DFT results

Compound & Symmetry & Theory & Result \\
\hline
BaMnRhO6 & P312 & r2SCAN with spin–orbit coupling & mL(O) with spins along the c direction 0.005 Bohr magnetons; O orbital moment for magnetization along [1 −1 0] 0.003 Bohr magnetons \\
Zn4MnSe5 & Cm & r2SCAN & elastic stiffness constant C11 109 GPa; elastic stiffness constant C12 34.7 GPa; elastic stiffness constant C13 44.1 GPa; elastic stiffness constant C22 103 GPa; elastic stiffness constant C23 47.5 GPa; elastic stiffness constant C33 97.5 GPa \\